| Compound | Symmetry | Theory | Result |
|---|---|---|---|
| tetragonal NiCo2Pt | P4/mmm, No. 123 | HSE06 | cell volume 51.72 Å³; number of atoms in the cell 4 |
| Ga2SeS | P-3m1 | PBE+D3(BJ) | unit cell volume 183.8 Å³; number of formula units Z 2 |
| MoFeCuMg | P4mm | PBEsol | unit-cell volume 55.77 Å³; number of formula units Z 1 |
| hexagonal LaCuSi | P6_3/mmc, No. 194 | r²SCAN | cell volume V 129.1 Å³; number of formula units Z 2 |
| tetragonal Na7O2Cl3 | I4/mmm, No. 139 | r²SCAN | unit cell volume 451.0 Å³; number of formula units Z 2 |
| tetragonal YPd8Al4 | I4/mmm, No. 139 | r²SCAN | volume of the unit cell (Z = 2) 406.6 Å³ |
| orthorhombic TiNbSi4 | F222, No. 22 | PBE | cell volume V (24 atoms) 346.9 Å³ |
| trigonal trimagnesium diantimonide | - | PET-OMAD-S (machine-learned potential) | unit cell volume (Z = 1) 128.5 Å³; volume per atom 25.70 Å³ |
| tetragonal Ti8N | P4_2/mnm, No. 136 | HSE06 | cell volume (18 atoms) 282.4 Å³ |
| BaTeO3 | P21/m | r²SCAN | volume of the conventional unit cell (Z = 2) 187.0 Å³; volume per atom 18.70 Å³ |
| rhombohedral RbIrS2 | R-3m, No. 166 | MACE-MPA-0+D3(BJ) (machine-learned potential) | volume of the conventional unit cell (hexagonal axes, 12 atoms) 250.9 Å³ |
| Cd2Ga2Sn3 | P-1 | PET-OMAD-S (machine-learned potential) | unit cell volume (7 atoms) 166.1 Å³ |
| orthorhombic ordered BeHgS0.5Te1.5 | Pmm2, No. 25 | HSE06 | cell volume V 208.0 Å³; number of atoms in the cell 8 |
| Pr2SeS2 | Pnma | HSE06+D3 | cell volume (20 atoms) 481.4 Å³ |
| triclinic C3H3N7Se3 | P-1, No. 2 | r2SCAN+D3(BJ) | cell volume V 441.8 Å³; number of formula units Z 2; volume per atom 13.81 Å³ |
| tetragonal TaZn3 | P4/mmm, No. 123 | r2SCAN+SOC | conventional cell volume 59.08 Å³; number of atoms in the cell 4; volume per atom 14.77 Å³ |
| Ti3Sb | Cmcm | HSE06 | volume of the unit cell 277.2 Å³; number of formula units Z 4 |
| cubic Si4GeC3 | P-43m, No. 215 | r²SCAN | unit cell volume 101.2 Å³; number of formula units Z 1 |
| hexagonal CaLaPt8B2 | P6/mmm, No. 191 | r²SCAN | conventional cell volume 196.7 Å³; number of atoms in the cell 12 |
| rhombohedral Zn2TiGeO6 | R3, No. 146 | optB88-vdW | cell volume (hexagonal axes, Z = 3) 307.4 Å³ |
| monoclinic CsVBr6 | C2/m, No. 12 | HSE06 | volume of the conventional unit cell 618.5 Å³; number of atoms in the cell 16 |
| hexagonal ZrAuGa | P-6m2, No. 187 | PET-OMAD-S (machine-learned potential) | volume of the unit cell 108.3 Å³; number of atoms in the cell 6 |
| GaAl3N3As | Pm | HSE06 | unit-cell volume 104.8 Å³; number of formula units Z 1 |
| rhombohedral BaPd2Ga | R-3m, No. 166 | SevenNet-0 (machine-learned potential) | conventional cell volume (hexagonal axes) 290.7 Å³; number of atoms in the cell 12 |